First-principles data

At the DFT-PBEsol level, Ni₂Ag₂AsP [P4mm, No. 99] shows an average volume per atom of 15 Å^3/atom.